First-principles data

Within r2SCAN+U+rVV10, KLiWBr₆ (P3̄1c, no. 163) is found to have an energy above hull of 39 meV/atom and a density of 4.18 g/cm³.

Ti2PdAl3 (R-3m) was studied in r2SCAN-L, where its net moment equals 0.35 μB/atom.

Er(IO₃)₃·2H₂O (P1̄, no. 2) was studied in HSE06 hybrid DFT (remark: 4f levels left out), where its computed band gap equals 5.19 eV.

Ca8Fe3N8 (C2/m) was studied in r2SCAN meta-GGA, where its bulk modulus equals 83 GPa.

Within r2SCAN meta-GGA, gadolinium scandate (P6₃/mmc, no. 194) is found to have a computed band gap of 3.54 eV.

Experiment gives unstrained Na2CO3 (phase not stated) a refractive index of 1.535 (at 589 nm, anisotropic crystal). Within G0W0+BSE, soda ash (P6₃/mmc, no. 194) ((0001) plane strained biaxially by -1.5%, remaining dimensions unchanged) is found to have a binding energy of the lowest direct exciton of 1.913 eV and a refractive index at 589 nm with excitons of 1.565.

Se(P) in CdInPSe (R3m, no. 160) was studied in r2SCAN+rVV10 with HSE06 band edges, where its transition level above valence band (+1/0) equals 1.35 eV and its transition level below conduction band (+1/0) equals 0.01 eV.

Ag₂Cr₃TaS₈ (R3̄m, no. 166) (uud spin arrangement) was studied in DFT-LDA, where its net moment equals 0.21 μB/atom.